DFT results

| formula | space group | case | method | result |
|---|---|---|---|---|
| LiCa2Zn2P3 | P63/mmc, #194 | - | hybrid DFT (HSE06) | calculated direct gap E_g^dir 1.66 eV; calculated band gap with SOC 1.58 eV |
| NiGaIO6 | P-31c, #163 | - | DFT (r2SCAN) | zz component of the O electric-field-gradient tensor in its principal axis system 13.8 ×10²¹ V/m²; η_Q(O) 0.86; modulus of the oxygen nuclear quadrupole coupling e²Qq/h 8.53 MHz; O NQR frequency ν_NQR (highest line) 2.31 MHz |
| Bi3Se4 | R-3m | +1% uniaxial strain along [0001] | TM | electronic DOS in a window of about ±0.2 eV centered on the Fermi energy 0.376 states/eV per atom |
| Ti2Co (0 0 1) | I4/mmm, #139 | 9.5 Å film | DFT (r2SCAN) | electronic DOS in a window of about ±0.2 eV centered on the Fermi energy 1.248 states/eV per atom; spin polarisation of the electronic states near the Fermi level 62.43 %; highest spin magnetic moment among all atomic sites 1.074 Bohr magnetons |